With Boltzmann equation in r2SCAN, with Ga's mass set to 27, we obtain for monoclinic Ga₂Al₂GeO₈ [C2/m] (temperature: 300, grain: 20, mass of: Ga, mass: 27.0) a share of κ_lat due to interband phonon tunnelling at 300 K (r2SCAN, Boltzmann equation, mass substitution on one element) of 1.92 %, a r2SCAN BTE 4ph share of heat-carrying phonon scattering at T = 300 K with mass substitution on one element of 3.5 %, a mean free path above which phonons carry half of the heat at 300 K (Boltzmann transport equation, r²SCAN, altered mass for one element) of 55.5 nm, a κ_ph,a (300 K, r2SCAN BTE, modified mass for one atomic species) of 14.86 W/(m·K), a b-direction κ_ph at 300 K from the Peierls–Boltzmann equation at the r²SCAN level, with one element assigned a different atomic mass of 35.62 W/(m·K) and a κ_L along c at 300 K (r2SCAN BTE, mass of one atomic species changed) of 19.10 W/(m·K).
Calculations on orthorhombic barium magnesium fluoride (BaMgF₄) [Cmc2₁] (temperature: 300, mass of: Ba, mass: 40.1) with Boltzmann equation in r2SCAN, with Ba's mass set to 40.1 yield a share of κ_lat due to interband phonon tunnelling at 300 K (r2SCAN, Boltzmann equation, mass substitution on one element) of 29.57 %, a r2SCAN BTE 4ph share of heat-carrying phonon scattering at T = 300 K with mass substitution on one element of 17.7 %, a mean free path above which phonons carry half of the heat at 300 K (Boltzmann transport equation, r²SCAN, altered mass for one element) of 9.0 nm, a κ_ph,a (300 K, r2SCAN BTE, modified mass for one atomic species) of 2.71 W/(m·K), a b-direction κ_ph at 300 K from the Peierls–Boltzmann equation at the r²SCAN level, with one element assigned a different atomic mass of 1.60 W/(m·K) and a κ_L along c at 300 K (r2SCAN BTE, mass of one atomic species changed) of 2.36 W/(m·K).
With Boltzmann equation in r2SCAN, with Cd's mass set to 69.7, we obtain for CuCdGaS3 [Cm] (temperature: 300, mass of: Cd, mass: 69.7) a share of κ_lat due to interband phonon tunnelling at 300 K (r2SCAN, Boltzmann equation, mass substitution on one element) of 1.81 %, a r2SCAN BTE 4ph share of heat-carrying phonon scattering at T = 300 K with mass substitution on one element of 17.7 %, a mean free path above which phonons carry half of the heat at 300 K (Boltzmann transport equation, r²SCAN, altered mass for one element) of 116.6 nm, a κ_ph,a (300 K, r2SCAN BTE, modified mass for one atomic species) of 6.14 W/(m·K), a b-direction κ_ph at 300 K from the Peierls–Boltzmann equation at the r²SCAN level, with one element assigned a different atomic mass of 7.75 W/(m·K) and a κ_L along c at 300 K (r2SCAN BTE, mass of one atomic species changed) of 6.03 W/(m·K).
With Boltzmann equation in r2SCAN, with Ra's mass set to 137.3, we obtain for monoclinic radium yttrium fluoride (RaY₂F₈) [C2/m] (temperature: 300, mass of: Ra, mass: 137.3) a share of κ_lat due to interband phonon tunnelling at 300 K (r2SCAN, Boltzmann equation, mass substitution on one element) of 13.00 %, a r2SCAN BTE 4ph share of heat-carrying phonon scattering at T = 300 K with mass substitution on one element of 7.0 %, a mean free path above which phonons carry half of the heat at 300 K (Boltzmann transport equation, r²SCAN, altered mass for one element) of 13.0 nm, a κ_ph,a (300 K, r2SCAN BTE, modified mass for one atomic species) of 3.23 W/(m·K), a b-direction κ_ph at 300 K from the Peierls–Boltzmann equation at the r²SCAN level, with one element assigned a different atomic mass of 2.91 W/(m·K) and a κ_L along c at 300 K (r2SCAN BTE, mass of one atomic species changed) of 3.64 W/(m·K).